Simulation summary

Within DFT-r2SCAN, Mg3RhSn2 (space group Immm) is found to have a ΔE_hull of 70 meV per atom, an atomisation energy per atom of 3.17 eV atom⁻¹, an electronic DOS g(EF) of 0.38 per eV per atom, a band value of the electronic specific heat coefficient of 5.34 mJ/(mol K²), a mass density of 5.54 g/cm³ and a formation energy E_f calculated with spin–orbit coupling (SOC) of -0.319 eV atom⁻¹.